Calculated properties

La₂Pd₂O₅ [P4₂/m, No. 84] by r2SCAN -> heat capacity at constant volume (50 K) 34.2 J/(mol K), heat capacity at constant volume (100 K) 83.7 J/(mol K), heat capacity at constant volume (200 K) 151.2 J/(mol K), heat capacity at constant volume (298 K) 183.6 J/(mol K), heat capacity at constant volume (600 K) 212.4 J/(mol K), heat capacity at constant volume (1000 K) 219.6 J/(mol K)
Rb₄Np₃S₁₀ [I4/mmm, No. 139] by r2SCAN+rVV10 -> formation energy relative to the convex hull 120 meV/atom, atomisation energy per atom 4.33 eV atom⁻¹, N(E_F) 0.38 per eV per atom, band-structure Sommerfeld coefficient γ_band 15.3 mJ/(mol K²), volumetric mass density 4.64 g/cc, formation energy per atom including spin-orbit coupling -1.475 eV atom⁻¹
AlN [R3m] by r2SCAN -> vibrational contribution to the entropy at 50 K 0.2 J/(mol K), vibrational contribution to the entropy at 100 K 2.0 J/(mol K), vibrational contribution to the entropy at 200 K 10.0 J/(mol K), vibrational contribution to the entropy at 298 K 19.6 J/(mol K), vibrational contribution to the entropy at 600 K 45.6 J/(mol K), vibrational contribution to the entropy at 1000 K 68.8 J/(mol K) [expt.: AlN (P63mc): standard entropy 20.2 J/(mol K) (single crystal, 298 K)]
CaSnBi₂ [P4/mmm, No. 123] by r2SCAN+rVV10 -> formation energy relative to the convex hull 122 meV/atom, atomisation energy per atom 3.05 eV atom⁻¹, N(E_F) 0.42 per eV per atom, band-structure Sommerfeld coefficient γ_band 3.96 mJ/(mol K²), volumetric mass density 8.03 g/cc, formation energy per atom including spin-orbit coupling -0.363 eV atom⁻¹
CrMnRh2 [P4/mmm] by r2SCAN -> formation energy relative to the convex hull 0.0 meV/atom, atomisation energy per atom 4.69 eV atom⁻¹, N(E_F) 1.08 per eV per atom, band-structure Sommerfeld coefficient γ_band 10.16 mJ/(mol K²), volumetric mass density 9.53 g/cc
MgHfPd₂ [Fm-3m, No. 225] by PBEsol+DMFT -> γ 5.520 mJ/(mol K²)
CaNiGa₂ [Cmcm, No. 63] by r2SCAN -> vibrational contribution to the entropy at 50 K 12.4 J/(mol K), vibrational contribution to the entropy at 100 K 45.6 J/(mol K), vibrational contribution to the entropy at 200 K 100.4 J/(mol K), vibrational contribution to the entropy at 298 K 137.2 J/(mol K), vibrational contribution to the entropy at 600 K 205.2 J/(mol K), vibrational contribution to the entropy at 1000 K 255.6 J/(mol K)
MgPtPd₄ [Cmmm, No. 65] by PBEsol+DMFT -> γ 15.072 mJ/(mol K²)